Compound  Space group  Functional  Remark  Result
tetragonal FePt$_6$Cu  P4/mmm  EAM (force field)  -  unit cell volume 111.3 Å³; number of formula units Z 1
dolomite CaMg(CO$_3$)$_2$  -  optB86b-vdW  -  unit cell volume (hexagonal axes) 321.0 Å³; number of atoms in the cell 30
In2AlNAs2  P-3m1  OFR2  -  unit cell volume 106.1 Å³; number of formula units Z 1; volume per atom 17.68 Å³
trigonal HfTaCN  P3m1  PBE  -  volume of the unit cell 47.44 Å³; number of formula units Z 1
hexagonal LaRh$_2$In$_3$  P6/mmm  HSEsol  -  volume of the unit cell 125.7 Å³; number of formula units Z 1
monoclinic ZrTi$_2$SnTe$_8$  P2/m  PBE+D3(BJ)  -  unit cell volume (Z = 1) 337.1 Å³
tetragonal AgZr$_2$Sn  I4/mmm  r²SCAN+SOC  -  conventional cell volume (Z = 2) 166.8 Å³
hexagonal B$_2$NAs  P$\bar{6}$m2  rev-vdW-DF2  -  unit cell volume 54.20 Å³; number of formula units Z 1
Sn2Te5  C2/m  PET-MAD-S 1.6 (machine-learned potential)  -  volume of the conventional unit cell 511.3 Å³; number of atoms in the cell 14; volume per atom 36.52 Å³
Ga5AlN6  P3m1  PBEsol  -  conventional cell volume (12 atoms) 134.7 Å³
monoclinic In$_3$Ga$_3$P$_4$Sb$_2$  Cm  PBEsol  -  volume of the conventional unit cell 606.9 Å³; number of formula units Z 2
Ti3Cu4Ge2  P-62m  MACE-MPA-0 (machine-learned potential)  -  cell volume (Z = 1) 128.7 Å³
cubic MgYAuCu  F$\bar{4}$3m  TM  -  unit-cell volume 304.3 Å³; number of formula units Z 4
KCu3O2  R-3m  PBEsol  -  volume of the unit cell (hexagonal axes, 18 atoms) 293.9 Å³
rhombohedral NaIF$_6$  R$\bar{3}$  PBEsol  doubtful  unit-cell volume (hexagonal axes, 24 atoms) 420.8 Å³
rhombohedral TlSbO$_3$  R$\bar{3}$  optB86b-vdW  -  unit cell volume (hexagonal axes, Z = 6) 534.9 Å³
tetragonal Mn$_3$AgAs  P$\bar{4}$m2  LDA  -  volume of the unit cell (Z = 1) 85.56 Å³
rhombohedral FeRh$_4$Si$_2$  R$\bar{3}$m  r2SCAN  -  unit cell volume (hexagonal axes) 286.3 Å³; number of formula units Z 3
monoclinic Ta$_2$Zr$_2$Si$_3$Ge  Pm  MACE-MPA-0 (machine-learned potential)  doubtful: it relaxed to a cell whose proportions differ from the given one's by over 8%  cell volume V 138.6 Å³; number of formula units Z 1
tetragonal Ca$_2$AuMg  P4/mmm  r²SCAN+SOC  -  unit cell volume (4 atoms) 104.1 Å³; volume per atom 26.02 Å³
rhombohedral LiRuBr$_6$  R$\bar{3}$  HSE06  not the ground state  unit cell volume (hexagonal axes) 666.3 Å³; number of formula units Z 3; volume per atom 27.76 Å³
tetragonal Ti$_2$MoCr$_3$  P4/mmm  PBEsol  -  volume of the unit cell 79.97 Å³; number of formula units Z 1
ThSi2-type BaGe$_2$  -  PBEsol+SOC  -  unit-cell volume (Z = 4) 327.4 Å³
hexagonal BaS  P6$_3$/mmc  OFR2  -  unit cell volume 125.1 Å³; number of formula units Z 2
tetragonal TiMo$_5$Al$_2$  P$\bar{4}$m2  SCAN  -  unit cell volume 121.2 Å³; number of atoms in the cell 8; volume per atom 15.15 Å³
hexagonal CaNiZn$_4$  P$\bar{6}$m2  r²SCAN+rVV10  -  volume of the unit cell 96.47 Å³; number of formula units Z 1
tetragonal Nb$_3$Pb$_2$  P4/mbm  r2SCAN  -  unit-cell volume (10 atoms) 209.4 Å³
triclinic As$_4$S$_7$  P$\bar{1}$  rVV10  -  unit cell volume (22 atoms) 543.6 Å³; volume per atom 24.71 Å³
rhombohedral ordered Hf$_{0.25}$Zr$_{0.75}$Se$_2$  R$\bar{3}$m  PBE  -  cell volume V (hexagonal axes) 857.9 Å³; number of atoms in the cell 36
CuTaTe5  I-4  r²SCAN+rVV10  -  unit cell volume 461.3 Å³; number of atoms in the cell 14; volume per atom 32.95 Å³
trigonal Ga$_5$BP$_6$  P3m1  PBEsol  -  unit cell volume (Z = 1) 223.8 Å³
tetragonal TiFe$_{12}$  I4/mmm  r2SCAN  -  unit cell volume (26 atoms) 327.3 Å³